Computed values

Formula & Space group & Functional & Result \\
\hline
rhombohedral ordered MgS$_{0.4}$Se$_{0.4}$Te$_{0.2}$ & R3m, no. 160 & HSE06 & unit-cell volume (hexagonal axes, 30 atoms) 784.7 Å³ \\
monoclinic Cd$_{5}$Be$_{3}$S$_{7}$Te & Cm, no. 8 & PBEsol & unit-cell volume 677.0 Å³; number of formula units Z 2 \\
triclinic Fe$_{3}$Al$_{2}$Si$_{3}$ & P$\bar{1}$, no. 2 & HSE06 & unit-cell volume 188.1 Å³; number of formula units Z 2 \\
hexagonal Y$_{2}$Co$_{3}$Al$_{14}$ & P6$_{3}$/mmc, no. 194 & r2SCAN & unit-cell volume (38 atoms) 590.1 Å³ \\
LaIr & P63/mmc & rSCAN & unit-cell volume (4 atoms) 100.4 Å³ \\
tetragonal Cu$_{3}$SiTe$_{4}$ & I$\bar{4}$2m, no. 121 & HSEsol & unit-cell volume 399.5 Å³; number of formula units Z 2 \\
triclinic Rb$_{13}$Fe$_{17}$O$_{32}$ & P1, no. 1 & r2SCAN+U & unit-cell volume 1040 Å³; number of formula units Z 1 \\
monoclinic Cu$_{2}$CdSiTeS$_{3}$ & Cm, no. 8 & r2SCAN & unit-cell volume (16 atoms) 337.4 Å³ \\
tetragonal Ge$_{3}$STe$_{2}$ & I4/mmm, no. 139 & LDA & unit-cell volume (Z = 2) 279.5 Å³ \\
trigonal Al$_{6}$P$_{3}$AsSb$_{2}$ & P3m1, no. 156 & GAM & unit-cell volume (12 atoms) 290.1 Å³; volume per atom 24.17 Å³ \\
MgHg3S3Te & Pmn21 & HSE06 & unit-cell volume 436.7 Å³; number of formula units Z 2 \\
monoclinic Ti$_{8}$TaNb$_{2}$ & C2/m, no. 12 & r2SCAN & unit-cell volume 386.3 Å³; number of atoms in the cell 22 \\
Ta3Au2 & I4/mmm & SevenNet-l3i5 (machine-learned potential) & unit-cell volume 180.4 Å³; number of atoms in the cell 10 \\
tetragonal Cs$_{2}$N$_{3}$Br & P4/mbm, no. 127 & PBEsol & unit-cell volume (Z = 2) 320.4 Å³ \\
hexagonal gallium(II) sulfide & - & rev-vdW-DF2 & unit-cell volume 174.2 Å³; number of formula units Z 4 \\
C14H4S12 & P-1 & r2SCAN+D3(BJ)-ATM & unit-cell volume 460.3 Å³; number of formula units Z 1 \\